DFT results

formula & space group & method & result \\
\hline
LaNbO4 & P2_1/c & DFT-r2SCAN & volume of the unit cell (24 atoms) 330.2 Å³ \\
PbSiGe2 & C2/m & DFT (LDA) & unit-cell volume (16 atoms) 392.7 Å³ \\
Nb5Ga3 & I4/mcm & PET-OMat (a learned potential that was trained on PBE), at its own relaxed structure and not DFT's & volume of the unit cell (Z = 4) 549.1 Å³ \\
hexagonal GaP & - & SevenNet-0 (machine-learned potential) & unit cell volume (Z = 2) 83.49 Å³; volume per atom 20.87 Å³ \\
MgSiO3 & P2_1/c & DFT-PBEsol & unit-cell volume 840.1 Å³; number of atoms in the cell 80 \\
Ni3AuSn6 & R-3m & DFT-r2SCAN & unit cell volume (hexagonal axes) 594.7 Å³; number of formula units Z 3 \\
Rb2AgCuTe2 & P-6m2 & DFT-PBEsol & unit cell volume (6 atoms) 191.3 Å³ \\
Ba2SrIn2As3P & Cm & MACE-MPA-0+D3(BJ) (machine-learned potential) & cell volume (Z = 2) 524.2 Å³; volume per atom 29.12 Å³ \\
In5Ga2P5As2 & R3m & r2SCAN+D3(BJ)-ATM & cell volume V (hexagonal axes) 1035 Å³; number of formula units Z 3 \\
Li3Rh6Si2Ge & Immm & DFT-r2SCAN & conventional cell volume 290.0 Å³; number of formula units Z 2; volume per atom 12.08 Å³ \\
Pr2Ir3Al & R-3m & DFT-r2SCAN & volume of the unit cell (hexagonal axes, Z = 3) 341.5 Å³; volume per atom 18.97 Å³ \\
wurtzite CdS & P63mc & PET-OMat-S+D3(BJ) (machine-learned potential) & conventional cell volume (4 atoms) 100.9 Å³ \\